[DFT-r2SCAN] Gd5As2O10I [C2/m, No. 12]: CBM effective mass = 2.50 m0
[DFT-HSE06] ZnBe3Se4 [P-43m, No. 215], iron at the zinc position (Fe_Zn): (+1/0) donor level above the valence band = 0.36 eV, (+1/0) donor level below the conduction band = 3.20 eV, (0/-1) acceptor level above the valence band = 2.82 eV, (0/-1) acceptor level below the conduction band = 0.73 eV
[r2SCAN+rVV10] amorphous Si70Ca24Ba6 oxynitride with 68% N (remark: a learned potential made the glass): ⟨Z*⟩ of Ba = 2.74 e, ⟨Z*⟩ of Ca = 2.40 e, ⟨Z*⟩ of N = -2.38 e, ⟨Z*⟩ of O = -2.08 e, ⟨Z*⟩ of Si = 3.09 e
[DFT-r2SCAN] Sc5Ru4Ga [P4/mmm]: shear modulus = 58.3 GPa, Young's modulus E = 152 GPa, ν = 0.31, theoretical density = 6.91 g/cm3, bulk modulus = 132 GPa, elastic anisotropy index Aᵁ = 0.19
[DFT-r2SCAN] Gd2AlSbO7(101) slab [Imma, No. 74] (remark: may be polar): surface energy σ = 1.27 J/m²
[r2SCAN with HSE06 band edges] CuAu-ordered copper indium disulfide [P-4m2, No. 115], fluorine at the sulfur position (F_S) (remark: further charges may be stable): (+1/-1) transition level above the valence band = 1.06 eV, (+1/-1) transition level below the conduction band = 0.07 eV
[DFT-r2SCAN] Ca2PdAu3Ga4 [P-4m2, No. 115]: DOS at the Fermi level (SOC included) = 0.41 per eV per atom
[r2SCAN+rVV10] YAgPo2 [P-421m]: energy above the convex hull = 39 meV per atom, cohesive energy of the solid = 3.91 eV per atom, theoretical density = 8.17 g/cm3, E_form (SOC) = -0.711 eV per atom
[DFT-r2SCAN] Y2Ru3PtSi4 [P-4m2]: plasma frequency = 3.97 eV, RMS Fermi velocity = 5.34 ×10⁵ m/s, λ × ρ0 = 17.4 ×10⁻¹⁶ Ω m², plasma frequency along the direction where it is lowest = 3.66 eV, largest intraband plasma frequency = 4.53 eV, product of bulk resistivity and mean free path (ρ0λ) along the optimal axis = 14.7 ×10⁻¹⁶ Ω m²
[r2SCAN+rVV10] C2H6K3O8P [P-1], (010) surface, ending in O over K: surface energy σ = 0.41 J/m²
[DFT-r2SCAN] NiRh2B2 [C2/c, No. 15]: bulk modulus K = 227 GPa
[r2SCAN+rVV10] La3SbTe2 [Immm, No. 71]: elastic tensor component C44 = 16.5 GPa, elastic tensor component C55 = 67.3 GPa, elastic tensor component C66 = 16.7 GPa
[r2SCAN+rVV10] K5Pb2S5 [C2/m, No. 12]: luminous transmittance of a 10 nm thick film = 78 %, hyperbolic window width = 0.29 eV, avg. Im ε_inter for λ from 800 to 2500 nm = 3.4
[DFT-PBEsol] K4H2ClBr [P2/m], -3% biaxial strain in the (001) plane: lowest optical-branch frequency at the BZ center (negative for an imaginary mode) = 55.91 cm^-1
[DFT-HSE06] CsCrF6 [R-3m, No. 166]: maximum absolute local magnetic moment on Cr (atomic-sphere integration) = 0.85 Bohr magnetons
[r2SCAN+rVV10 shifted to the HSE06 gap] C4H8F2O6Pb2S2 [C2/c, No. 15]: direct optical absorption onset E_onset at 1 μm⁻¹ = 5.92 eV, computed excess of the optical onset over the energy gap = 0.01 eV, direct optical absorption onset E_onset at 10 μm⁻¹ = 5.95 eV, direct absorption coefficient at 589 nm = 0.00 per μm, ideal solar conversion efficiency of a 0.5 micron thick PV cell without phonon-assisted absorption = 0.0 %